DFT results

* Hf₂Co (C2/m): r2SCAN unit cell volume (Z = 4) 216.1 Å³, volume per atom 18.01 Å³
* MoBO₃ (P6₃/mmc): HSE06 unit cell volume 125.1 Å³, number of atoms in the cell 10, volume per atom 12.51 Å³